Calculated properties

LaCuRe2O6 (R32), (0001) surface
functional: DFT-r2SCAN
remark: may be polar
surface formation energy: 1.11 J/m²

double perovskite LiLa$_{2}$NbO$_{6}$, electrons
functional: r2SCAN + SOC
max. power factor/τ (T = 300 K): 7.7 ×10¹⁰ W/(m K² s)
max. power factor/τ (T = 600 K): 15 ×10¹⁰ W/(m K² s)
max. power factor/τ (T = 900 K): 17 ×10¹⁰ W/(m K² s)

BaSr$_{3}$Co$_{2}$Pd$_{2}$N$_{2}$ (Fmmm), +0.5% isotropic strain within the (010) plane
functional: r2SCAN+SOC
mean atomic volume: 21.0 Å^3/atom

TaPt$_{3}$Se$_{8}$ (P-3m1)
functional: OFR2
D(E) averaged from about 0.4 eV below to about 0.4 eV above E$_{F}$: 0.245 states/eV per atom

SrLaFeSnO$_{6}$ (Pc)
functional: CAM-B3LYP
remark: not the ground state
net magnetization: 0.50 Bohr magnetons per atom

ScHfPtZn (F-43m)
functional: DFT-r2SCAN
imaginary part of the interband dielectric function at 0.5 eV: 40
imaginary part of the interband dielectric function at 0.75 eV: 42
imaginary part of the interband dielectric function at 1 eV: 34
imaginary part of the interband dielectric function at 1.25 eV: 22
imaginary part of the interband dielectric function at 1.5 eV: 14
imaginary part of the interband dielectric function at 2 eV: 8.4

Hf$_{4}$CoGa (P4/nbm)
functional: DFT-r2SCAN
bulk modulus B: 124 GPa

CsCdAsSe3 (P21/c), As vacancy
functional: DFT-HSE06
(+/-) thermodynamic transition level above the valence band edge: 1.21 eV
(+/-) thermodynamic transition level below the conduction band edge: 1.62 eV
(-/3-) thermodynamic transition level above the valence band edge: 2.42 eV
(-/3-) thermodynamic transition level below the conduction band edge: 0.41 eV

Pd$_{4}$PtAg (Fddd)
functional: r2SCAN + SOC
Pt orbital moment for magnetization along the c axis: 0.157 Bohr magnetons

Li2NiO2 (Immm), electrons
functional: HSE06 + SOC
max. power factor/τ (T = 300 K): 15 ×10¹⁰ W/(m K² s)
max. power factor/τ (T = 600 K): 40 ×10¹⁰ W/(m K² s)
max. power factor/τ (T = 900 K): 60 ×10¹⁰ W/(m K² s)

Y$_{3}$Al$_{2}$Sn$_{2}$ (Immm)
functional: DFT-r2SCAN
ρλ figure of merit along the worst transport axis: 28.5 ×10⁻¹⁶ Ω m²

CoCuGe (P4/nmm)
functional: DFT-r2SCAN
mean Bader basin volume V$_{Bader}$ of Co: 10.9 Å^3
mean Bader basin volume V$_{Bader}$ of Cu: 12.5 Å^3
mean Bader basin volume V$_{Bader}$ of Ge: 15.1 Å^3

Pd$_{2}$ZnAl (P4/mmm)
functional: DFT-r2SCAN
ρλ figure of merit for basal-plane transport: 8.433 10⁻¹⁶ Ω m²
c-axis resistivity scaling figure of merit (ρ$_{0λ}$): 8.439 10⁻¹⁶ Ω m²

AgPt$_{2}$O$_{6}$ (P-31m)
functional: DFT-r2SCAN
DOS at E$_{F}$ with SOC: 0.64 per eV per atom

Bi$_{12}$SnO$_{20}$ (I23)
functional: DFT-r2SCAN
highest thickness-shear piezoelectric coupling K²: 9.3 %
highest e$_{31}$,f under substrate clamping: 1.30 C m⁻²
maximum piezoelectric energy-harvesting figure of merit (FOM): 4.6 GPa

SrBi$_{4}$Si$_{3}$O$_{13}$ (P6$_{3}$)
functional: DFT-r2SCAN
dE_g/dP: -2.3 meV/GPa
calculated change in band gap per unit volumetric strain: 0.18 eV
calculated derivative of the smallest direct gap with respect to ln V: -0.37 eV
bulk modulus under hydrostatic loading: 76.8 GPa

HoCdMnScO6 (Pm)
functional: r2SCAN+U
E$_{form}$: -2.83 eV/atom

CoAl$_{4}$(001) surface (Cmmm), non-spin-polarized
functional: DFT-r2SCAN
surface formation energy: 1.44 J/m²

Zr$_{2}$CuAs$_{4}$ (P-4m2)
functional: r2SCAN+SOC
D(E) averaged from about 0.4 eV below to about 0.4 eV above E$_{F}$: 0.235 states/eV per atom

Nb2AlC MAX phase (P63/mmc)
functional: DFT-r2SCAN
mean imaginary part of the interband dielectric function from 800 to 2500 nm: 20

Ca$_{2}$Pd$_{2}$Cd (Immm)
functional: DFT-r2SCAN
lightness in the CIE L*a*b* color space: 78
a* coordinate in CIELAB color space: -4
color parameter b*: 8
CIELAB chroma C*: 9

H$_{2}$Si$_{2}$O$_{3}$ (P321)
functional: diffusion Monte Carlo on cohesion (with LDA's fixed nodes, against r2SCAN)
change in cohesive energy on going from DFT to diffusion QMC: 0.07 eV/atom

LiHgAsCl6 (C2)
functional: r2SCAN+rVV10 shifted to the HSE06 gap
long-wavelength index of refraction: 2.03
high-frequency dielectric constant ε$_{∞}$: 4.11
refractive index at a wavelength of 589 nm: 2.11
long-wavelength birefringence: 0.163
Δn at 589 nm: 0.190
Abbe number V$_{d}$: 17

HgF (I4/mmm), at 8 GPa
functional: PET-OMat-S+D3(BJ) (machine-learned potential)
lowest optical phonon frequency at Γ (imaginary shown as negative): 40.88 cm-1

Ca2ZnIn2 (C2/m)
functional: SevenNet-l3i5 (machine-learned potential)
Voigt–Reuss–Hill shear modulus: 12.50 GPa
VRH-averaged elastic modulus E: 33.93 GPa
ν (Hill average): 0.358
polycrystalline longitudinal elastic wave velocity v$_{l}$: 3.512 km/s
speed of sound (shear waves, polycrystal): 1.653 km/s
Debye temperature from elastic constants: 184.1 K

CdPo(10-10) surface (P6$_{3}$mc)
functional: DFT-r2SCAN
surface formation energy: 0.18 J/m²

FeRu$_{3}$Al$_{4}$ (P4/mmm), lattice parameters set to FeNi$_{3}$Al$_{4}$ values
functional: DFT-HSE06
remark: doubtful
lowest optical phonon frequency at Γ (imaginary shown as negative): 103.6 cm-1

BaVN$_{3}$ (Cmcm)
functional: DFT-r2SCAN
barium 5d density of states at the Fermi energy per eV per barium atom: 0.023
vanadium 3d density of states at the Fermi energy per eV per vanadium atom: 0.42
nitrogen 2p density of states at the Fermi energy per eV per nitrogen atom: 0.051

TbZrSb (I4/mmm), (001) surface, ending in Tb over Sb
functional: r2SCAN+rVV10
work function φ: 2.55 eV

SrAl$_{4}$Sb$_{2}$O$_{12}$ (I4/m), holes
functional: r2SCAN + SOC
thermopower at 600 K for a doping level of 1e+18 cm⁻³: 658 uV/K
thermopower at 600 K for a doping level of 1e+19 cm⁻³: 460 uV/K
thermopower at 600 K for a doping level of 1e+20 cm⁻³: 265 uV/K
thermopower at 600 K for a doping level of 1e+21 cm⁻³: 87 uV/K

Ag$_{3}$SiSe$_{4}$ (I-42m)
functional: r2SCAN+rVV10
Fermi-level density of states: 0.96 per eV per atom

ZnGa$_{4}$Al$_{4}$ (I4/mmm)
functional: DFT-r2SCAN
Fermi-level density of states: 0.37 per eV per atom